DFT results

Task: estimate the PW91 result for Bi-I.
Answer: volume of the unit cell (hexagonal axes) 221.1 Å³ and number of atoms in the cell 6